MgMnSi2O6 [C2/c] / r2SCAN+U / formation energy per atom -2.91 eV atom⁻¹
Hf2MoSe3Te3 [P3m1] / LDA / formation energy per atom -0.83 eV atom⁻¹
Na2PuSnCl8 [P2/m] / r2SCAN+rVV10 / formation energy per atom -1.88 eV atom⁻¹
AlAu2Cd [P4/mmm] / PBEsol / formation energy per atom -0.22 eV atom⁻¹
L12 Fe3Pt [Pm-3m] / r2SCAN (remark: doubtful: this method may have relaxed the cell to another structure than the given one) / formation energy per atom -0.16 eV atom⁻¹
ClFN4Sr4 [C2] / HSE06 (remark: doubtful: it includes the strain energy of another functional's geometry) / formation energy per atom -1.32 eV atom⁻¹
Ga4O7Ra [Pnma] / r2SCAN / formation energy per atom -2.27 eV atom⁻¹
Bi4Se7Sn [P-3m1] / r2SCAN+rVV10 / formation energy per atom -0.44 eV atom⁻¹